First-principles data

Ni4MgO8 (R-3m), substitutional selenium on the oxygen site (3-fold site), 1/16 substitution
functional: optPBE-vdW
remark: not the ground state
net spin moment of the cell: 3.942 μB
largest spin moment on one atom: 1.553 μB

HgAg2O4 (I41/a), substitutional cadmium on the silver site, 1/8 substitution
functional: DFT-PBEsol
net spin moment of the cell: 0.927 μB
largest spin moment on one atom: 0.158 μB